First-principles data

Task: estimate the HSE06 hybrid DFT result for Cs2Cu3SnF12 [P21/c].
Answer: computed electronic band gap 4.90 eV